At the PBEsol level, yttrium scandium gallium nitride (YSc₂Ga₃N₆) (space group Cm) shows a volume of the unit cell of 266.0 Å³ and a number of atoms in the cell of 24.
At the r2SCAN level, Ti3Cr3O (space group Fd-3m) shows a volume of the unit cell of 1391 Å³, a number of formula units Z of 16 and a volume per atom of 12.42 Å³.